Simulation summary

Crystal; Symmetry; Theory; Result
Ga5Zn5Ag2; C2/m, monoclinic; r2SCAN meta-GGA; "plasma frequency 6.50 eV; √⟨v_F²⟩ 9.52 ×10⁵ m/s; λ × ρ0 11.9 ×10⁻¹⁶ Ω m²; minimum plasma frequency 5.24 eV; plasma frequency along the direction where it is highest 7.41 eV; figure of merit ρλ along the optimal transport axis 9.63 ×10⁻¹⁶ Ω m²"
Na2CeCrSe4; P2/m; r2SCAN meta-GGA; "nearest-neighbour Cr–Se distance 2.68 Å; nearest-neighbour Ce–Se distance 2.90 Å; nearest-neighbour Na–Se distance 2.92 Å"
TcAg3Br2F6; C2/m, monoclinic; r2SCAN meta-GGA; "EFG tensor eigenvalue Vzz for Tc -2.09 ×10²¹ V/m²; electric field gradient asymmetry η at the technetium nucleus 0.23; magnitude of CQ(Tc) 6.53 MHz; highest Tc NQR frequency 1.08 MHz; EFG tensor eigenvalue Vzz for Br 19.9 ×10²¹ V/m²; electric field gradient asymmetry η at the bromine nucleus 0.82"
PbMgCd2Zn2Se6; Cm; GW (G0W0@r²SCAN); theoretical band gap Eg 2.5 eV